First-principles data

Formula & Space group & Theory & Result & observed \\
\hline
wurtzite ZnO & - & r²SCAN & density 5.72 g/cm^3; atomization energy per atom 3.79 eV/atom & density = 5.7 g/cm³ (zincite), cohesive energy = 3.78 eV per atom \\
Rb3Cl2F5 & P-3m1 & r²SCAN & total magnetic moment per atom 0.00 μ_B/atom & - \\